Computed values

Calculations on Ca4GeP (P4/mmm) with r²SCAN yield a lattice parameter along the a axis of 4.947 Å, a c-axis lattice parameter of 6.969 Å, a ρ of 2.569 g/cm³, an average nearest-neighbor distance ⟨dNN⟩ of 3.018 Å and a mean separation ⟨d⟩ between germanium and its 8 closest neighbors of 3.037 Å.

With PET-MAD-S 1.6+D3(BJ) (machine-learned potential), we obtain for AsSeCl (P3m1) (+3% biaxial strain in the (0001) plane) a lowest ω_opt(Γ) (< 0 if imaginary) of 79.50 cm^-1.

Calculations on InCrTaO6 (P42nm) with r²SCAN+U yield a hole effective density of states (Nv) at 300 K of 1.1e+20 cm⁻³, a valence-band separation Ev1 − Ev2 within the VBM spin channel of 0.00 eV and a splitting between the highest spin-up and highest spin-down valence states of 0.31 eV.

With r²SCAN, we obtain for Sc3AsO7 (C2221) a bulk modulus B of 184 GPa.

Calculations on NiVAsO6 (P-31c) with r²SCAN+U yield a bulk elastic modulus of 166 GPa.

Calculations on AlBAs2 (R3m) with PBEsol yield a lowest ω_opt(Γ) (< 0 if imaginary) of 84.90 cm^-1.

Calculations on SrNi2Ga2 (Fddd) with r²SCAN yield an electronic DOS in a window of about ±0.2 eV centered on the Fermi energy of 0.547 states/eV per atom and an energy per atom referenced to the I4/mmm structure of -19.49 meV per atom.

With HSE06, we obtain for S vacancy in IrSiS (P21/c) an ε(2+/1+) − Ev of 0.51 eV, an Ec − ε(2+/1+) of 1.30 eV, an ε(1+/0) − Ev of 0.68 eV, an Ec − ε(1+/0) of 1.13 eV, an ε(0/1-) − Ev of 1.40 eV and an Ec − ε(0/1-) of 0.42 eV.

Calculations on La4Ce3NdN8 (R-3m) with r²SCAN yield a nearest-neighbour Ce–N distance of 2.53 Å, a nearest-neighbour Nd–N distance of 2.57 Å and a nearest-neighbour La–N distance of 2.61 Å.

Calculations on LaTh3Bi4 (Cmmm) with r²SCAN+rVV10 yield an avg. Bader charge (La) of 1.47 e, an avg. Bader charge (Th) of 1.67 e and an avg. Bader charge (Bi) of -1.62 e.

Calculations on Mo on the vanadium site in AgMgVO4 (Pnma) with HSE06 (remark: further charges may be stable) yield an ε(1+/0) − Ev of 2.89 eV and an Ec − ε(1+/0) of 0.93 eV.

Calculations on In5GaN6 (P2/m) with LAK (remark: doubtful: it includes the strain energy of another functional's geometry) yield an enthalpy of formation of 0.1 eV per atom.

With PET-OMat-S (machine-learned potential), we obtain for TiMo4 (R-3m) a lowest ω_opt(Γ) (< 0 if imaginary) of 194.6 cm^-1.

Calculations on ZnSiAsP (I212121) with r²SCAN yield a hole Fröhlich mass of 0.39 m_0 and a Frohlich mass (electron) of 0.38 m_0.

With PET-OMat-S (machine-learned potential), we obtain for NbPtGa (F-43m) (remark: without LO-TO splitting) a top zone-centre optical mode of 208 cm^-1.

Calculations on Ba3Nb2O2(PO4)4 (P-1) with r²SCAN yield a mean Ba on-site force constant of 80 N/m, a mean Nb on-site force constant of 593 N/m, a mean P on-site force constant of 1005 N/m and a mean O on-site force constant of 328 N/m.

With r²SCAN, we obtain for CaNi2Sb (R-3m) an imaginary part of the interband dielectric function at 3 eV of 6.6 and an imaginary part of the interband dielectric function at 5 eV of 5.7.

With r²SCAN, we obtain for Mg3Au4Al2 (C2/m) a ρλ along the worst axis of 14.6 ×10⁻¹⁶ Ω m².

Calculations on ordered MgS0.5Te0.5 (R3m) (sheared by +4.5% between the [1-100] and [0001] axes) with r²SCAN yield a calculated energy gap of 2.1 eV.

Calculations on Zr3Pt2AuZn3 (P-62m) with r²SCAN yield a real part of the dielectric function at 633 nm of 2.4 and an imaginary part of the dielectric function at 633 nm of 32.

With r²SCAN, we obtain for Tl2Ra3O6 (I4/mmm) a real part of the dielectric function at 633 nm of 5.0 and an imaginary part of the dielectric function at 633 nm of 2.4.

Calculations on Fr2ZrBr6 (Fm-3m) with r²SCAN+rVV10 yield a hull distance of 0.0 meV per atom, a ρ of 5.22 g/cm³ and a formation energy with SOC of -1.898 eV per atom.

Calculations on YMoN3 (Ama2) with r²SCAN yield a lowest ω_opt(Γ) (< 0 if imaginary) of 78.91 cm^-1.

With HSE06 + spin-orbit coupling, we obtain for cubic antiperovskite Ca3GeO a S_undoped(300 K) with DOS scattering of 160 uV/K, a S_undoped(600 K) with DOS scattering of 81 uV/K and a S_undoped(900 K) with DOS scattering of 53 uV/K.

With r²SCAN, we obtain for SrRuF6 (C2) an upper limit of the phonon spectrum of 669 cm^-1, an ωLO,max at Γ of 669 cm^-1, a centroid of the phonon DOS of 271 cm^-1, a first-moment Debye temperature of 519 K, a max. phononic bandgap width of 151 cm^-1 and a zero-point energy correction of 50.3 meV per atom.

Calculations on VSbO5 (C2/c) with r²SCAN yield a hull distance of 0.0 meV per atom, an E_coh of 5.04 eV per atom, a ρ of 4.17 g/cm³ and a formation energy with SOC of -1.975 eV per atom.

Calculations on Sr2MgRh4Sb3 (P-4m2) with r²SCAN yield a hyperbolic bandwidth of 0.00 eV and an absorptive part ε2 of the interband dielectric function averaged from 800 to 2500 nm of 30.

With r²SCAN, we obtain for Cu3Pd3S8 (R-3m) a mean atomic volume of 17 Å3/atom.

With r²SCAN+rVV10 with HSE06 band edges, we obtain for Fm-3m RbH(100) on I4/mmm K2HgO2(001), fit 2 a hole barrier from RbH into K2HgO2 of 0.338 eV and an electron barrier from K2HgO2 into RbH of 0.953 eV.

Calculations on Rb2KAgF5 (C2/m) with r²SCAN yield an electron effective mass of 0.80 m_0.

With r²SCAN+U, we obtain for SrBi4Cu3O12 (Im-3) a calculated energy gap of 0.0 eV.

With HSE06, we obtain for the O self-interstitial in MgSn2O3 (Pnma) (remark: further charges may be stable) an ε(0/2-) − Ev of 1.28 eV and an Ec − ε(0/2-) of 0.34 eV.